Computed values

chromium monoboride, film, in (100) orientation,, around 9 angstroms thick, outermost chromium swapped out for tungsten
functional: r²SCAN
density of states within about 0.2 eV of the Fermi level: 0.507 states/eV per atom

Ce2Zn2Al4SiGe (Amm2, No. 38)
functional: PBEsol+SOC
density of states within about 0.2 eV of the Fermi level: 1.612 states/eV per atom
largest spin moment on one atom: 0.304 μB
largest orbital moment on one atom, in size: 0.253 μB